| formula | symmetry | functional | ΔEf [eV per atom] |
|---|---|---|---|
| Pd2AuF8 | C2/m | r²SCAN | -1.26 |
| Lu4O5 | P1, No. 1 | r²SCAN | -3.49 |